DFT results

We ran r2SCAN + SOC on orthorhombic CuNa$_2$CsO$_2$ in Pnnm, #58 and found that its valence-band spin splitting is 0.00 meV, its valence-band spin-splitting coefficient α is 0.00 eV Å, its spin-orbit-induced spin splitting in the conduction band is 0.00 meV and its linear spin-splitting coefficient of the conduction band is 0.00 eV Å.
When monoclinic ZnCuCl$_3$ in C2/m, #12 is calculated with r2SCAN + SOC, the valence-band spin splitting is 0.00 meV, the valence-band spin-splitting coefficient α is 0.00 eV Å, the spin-orbit-induced spin splitting in the conduction band is 0.00 meV and the linear spin-splitting coefficient of the conduction band is 0.00 eV Å.
When rhombohedral TeSe$_2$ in R$\bar{3}$m, #166 is calculated with r2SCAN + SOC, the valence-band spin splitting is 0.00 meV, the valence-band spin-splitting coefficient α is 0.00 eV Å, the spin-orbit-induced spin splitting in the conduction band is 0.00 meV and the linear spin-splitting coefficient of the conduction band is 0.00 eV Å.
When triclinic C$_{13}$H$_{15}$NO$_5$ in P$\bar{1}$, #2 is calculated with r2SCAN + SOC, the valence-band spin splitting is 0.00 meV, the valence-band spin-splitting coefficient α is 0.00 eV Å, the spin-orbit-induced spin splitting in the conduction band is 0.00 meV and the linear spin-splitting coefficient of the conduction band is 0.00 eV Å.
When monoclinic SnMg$_2$Cs$_2$Te$_4$ in C2/m, #12 is calculated with r2SCAN + SOC, the valence-band spin splitting is 0.00 meV, the valence-band spin-splitting coefficient α is 0.00 eV Å, the spin-orbit-induced spin splitting in the conduction band is 0.00 meV and the linear spin-splitting coefficient of the conduction band is 0.00 eV Å.
We ran r2SCAN + SOC on orthorhombic SnBa$_3$As$_4$ in Pnma, #62 and found that its valence-band spin splitting is 0.00 meV, its valence-band spin-splitting coefficient α is 0.00 eV Å, its spin-orbit-induced spin splitting in the conduction band is 0.00 meV and its linear spin-splitting coefficient of the conduction band is 0.00 eV Å.
When orthorhombic Ca$_2$PO$_4$Cl in Pbcm, #57 is calculated with r2SCAN + SOC, the valence-band spin splitting is 0.00 meV, the valence-band spin-splitting coefficient α is 0.00 eV Å, the spin-orbit-induced spin splitting in the conduction band is 0.00 meV and the linear spin-splitting coefficient of the conduction band is 0.00 eV Å.
When triclinic Ca$_4$K$_2$Si$_8$O$_{21}$ in P$\bar{1}$, #2 is calculated with r2SCAN + SOC, the valence-band spin splitting is 0.00 meV, the valence-band spin-splitting coefficient α is 0.00 eV Å, the spin-orbit-induced spin splitting in the conduction band is 0.00 meV and the linear spin-splitting coefficient of the conduction band is 0.00 eV Å.
When tetragonal RaTe$_3$ in P$\bar{4}$2$_1$m, #113 is calculated with r2SCAN + SOC, the valence-band spin splitting is 2 meV, the valence-band spin-splitting coefficient α is 0.13 eV Å, the spin-orbit-induced spin splitting in the conduction band is 35 meV and the linear spin-splitting coefficient of the conduction band is 0.59 eV Å.
When tetragonal AgPS$_3$ in P4$_2$/mnm, #136 is calculated with r2SCAN + SOC, the valence-band spin splitting is 0.00 meV, the valence-band spin-splitting coefficient α is 0.00 eV Å, the spin-orbit-induced spin splitting in the conduction band is 0.00 meV and the linear spin-splitting coefficient of the conduction band is 0.00 eV Å.
When rhombohedral CuKCl$_2$ in R$\bar{3}$m, #166 is calculated with r2SCAN + SOC, the valence-band spin splitting is 0.00 meV, the valence-band spin-splitting coefficient α is 0.00 eV Å, the spin-orbit-induced spin splitting in the conduction band is 0.00 meV and the linear spin-splitting coefficient of the conduction band is 0.00 eV Å.
We ran r2SCAN + SOC on rhombohedral Ag$_5$Li$_3$F$_8$ in R$\bar{3}$m, #166 and found that its valence-band spin splitting is 0.00 meV, its valence-band spin-splitting coefficient α is 0.00 eV Å, its spin-orbit-induced spin splitting in the conduction band is 0.00 meV and its linear spin-splitting coefficient of the conduction band is 0.00 eV Å.
When C6H14Cl2N2O2Zn in P-1 is calculated with r2SCAN + SOC, the valence-band spin splitting is 0.00 meV, the valence-band spin-splitting coefficient α is 0.00 eV Å, the spin-orbit-induced spin splitting in the conduction band is 0.00 meV and the linear spin-splitting coefficient of the conduction band is 0.00 eV Å.
We ran r2SCAN + SOC on monoclinic VPbLiO$_5$ in C2/c, #15 and found that its valence-band spin splitting is 0.00 meV, its valence-band spin-splitting coefficient α is 0.00 eV Å, its spin-orbit-induced spin splitting in the conduction band is 0.00 meV and its linear spin-splitting coefficient of the conduction band is 0.00 eV Å.
We ran r2SCAN + SOC on monoclinic WK$_2$O$_4$ in C2/m, #12 and found that its valence-band spin splitting is 0.00 meV, its valence-band spin-splitting coefficient α is 0.00 eV Å, its spin-orbit-induced spin splitting in the conduction band is 0.00 meV and its linear spin-splitting coefficient of the conduction band is 0.00 eV Å.
When CaMg2Br6 in C2/m is calculated with r2SCAN + SOC, the valence-band spin splitting is 0.00 meV, the valence-band spin-splitting coefficient α is 0.00 eV Å, the spin-orbit-induced spin splitting in the conduction band is 0.00 meV and the linear spin-splitting coefficient of the conduction band is 0.00 eV Å.
When C14H20O5 in P21 is calculated with r2SCAN + SOC, the valence-band spin splitting is 1 meV and the spin-orbit-induced spin splitting in the conduction band is 0.00 meV.
When monoclinic ordered Hg$_{0.5}$Zn$_{0.5}$S in Cm, #8 is calculated with r2SCAN + SOC, the valence-band spin splitting is 7 meV, the valence-band spin-splitting coefficient α is 0.23 eV Å and the spin-orbit-induced spin splitting in the conduction band is 0.00 meV.
We ran r2SCAN + SOC on Sn4Se3S in Pmn21 and found that its valence-band spin splitting is 57 meV and its spin-orbit-induced spin splitting in the conduction band is 77 meV.
We ran r2SCAN + SOC on trigonal ThK$_2$P$_2$ in P$\bar{3}$m1, #164 and found that its valence-band spin splitting is 0.00 meV, its valence-band spin-splitting coefficient α is 0.00 eV Å, its spin-orbit-induced spin splitting in the conduction band is 0.00 meV and its linear spin-splitting coefficient of the conduction band is 0.00 eV Å.
When tetragonal ZrSe$_2$ in I4/m, #87 is calculated with r2SCAN + SOC, the valence-band spin splitting is 0.00 meV, the valence-band spin-splitting coefficient α is 0.00 eV Å, the spin-orbit-induced spin splitting in the conduction band is 0.00 meV and the linear spin-splitting coefficient of the conduction band is 0.00 eV Å.
When La4O4Se2S in Amm2 is calculated with r2SCAN + SOC, the valence-band spin splitting is 13 meV, the valence-band spin-splitting coefficient α is 0.24 eV Å and the spin-orbit-induced spin splitting in the conduction band is 0.00 meV.
We ran r2SCAN + SOC on tetragonal Cu$_2$O in I4$_1$/amd, #141 and found that its valence-band spin splitting is 0.00 meV, its valence-band spin-splitting coefficient α is 0.00 eV Å, its spin-orbit-induced spin splitting in the conduction band is 0.00 meV and its linear spin-splitting coefficient of the conduction band is 0.00 eV Å.
We ran r2SCAN + SOC on Rb3TlIn2O6 in C2/m and found that its valence-band spin splitting is 0.00 meV, its valence-band spin-splitting coefficient α is 0.00 eV Å, its spin-orbit-induced spin splitting in the conduction band is 0.00 meV and its linear spin-splitting coefficient of the conduction band is 0.00 eV Å.
We ran r2SCAN + SOC on SnPbK2Br6 in R3, no. 146 and found that its valence-band spin splitting is 18 meV, its valence-band spin-splitting coefficient α is 0.48 eV Å, its conduction-band split-off energy is 1.04 eV, its spin-orbit-induced spin splitting in the conduction band is 160 meV and its linear spin-splitting coefficient of the conduction band is 1.3 eV Å.
When orthorhombic AgAsS in Pnma, #62 is calculated with r2SCAN + SOC, the valence-band spin splitting is 0.00 meV, the valence-band spin-splitting coefficient α is 0.00 eV Å, the spin-orbit-induced spin splitting in the conduction band is 0.00 meV and the linear spin-splitting coefficient of the conduction band is 0.00 eV Å.
We ran r2SCAN + SOC on orthorhombic Ga$_3$K$_3$As$_4$ in Pnna, #52 and found that its valence-band spin splitting is 0.00 meV, its valence-band spin-splitting coefficient α is 0.00 eV Å, its spin-orbit-induced spin splitting in the conduction band is 0.00 meV and its linear spin-splitting coefficient of the conduction band is 0.00 eV Å.
We ran r2SCAN + SOC on triclinic C$_{15}$H$_{10}$F$_2$O in P$\bar{1}$, #2 and found that its valence-band spin splitting is 0.00 meV, its valence-band spin-splitting coefficient α is 0.00 eV Å, its spin-orbit-induced spin splitting in the conduction band is 0.00 meV and its linear spin-splitting coefficient of the conduction band is 0.00 eV Å.
When Y(SeH)Se in Pmn21 is calculated with r2SCAN + SOC, the valence-band spin splitting is 0.00 meV and the spin-orbit-induced spin splitting in the conduction band is 1 meV.
We ran r2SCAN + SOC on monoclinic NaGeO$_5$P in C2/c, #15 and found that its valence-band spin splitting is 0.00 meV, its valence-band spin-splitting coefficient α is 0.00 eV Å, its spin-orbit-induced spin splitting in the conduction band is 0.00 meV and its linear spin-splitting coefficient of the conduction band is 0.00 eV Å.
When monoclinic Sr$_2$K$_2$CsCl$_7$ in C2/m, #12 is calculated with r2SCAN + SOC, the valence-band spin splitting is 0.00 meV, the valence-band spin-splitting coefficient α is 0.00 eV Å, the spin-orbit-induced spin splitting in the conduction band is 0.00 meV and the linear spin-splitting coefficient of the conduction band is 0.00 eV Å.
When orthorhombic ordered K$_{0.5}$Na$_{0.5}$C in Pnma, #62 is calculated with r2SCAN + SOC, the valence-band spin splitting is 0.00 meV, the valence-band spin-splitting coefficient α is 0.00 eV Å, the spin-orbit-induced spin splitting in the conduction band is 0.00 meV and the linear spin-splitting coefficient of the conduction band is 0.00 eV Å.